First-principles data

* monoclinic Ag2SrGeF8 in P2/m: DFT-r2SCAN bulk elastic modulus 46 GPa
* Ruddlesden-Popper Sr2TiO4 in I4/mmm: DFT-r2SCAN bulk elastic modulus 139 GPa
* triclinic C14H6N6Se in P1: r2SCAN+D4 bulk elastic modulus 16 GPa
* cubic FeCaSrBaO6 in F-43m: r2SCAN+U bulk elastic modulus 120 GPa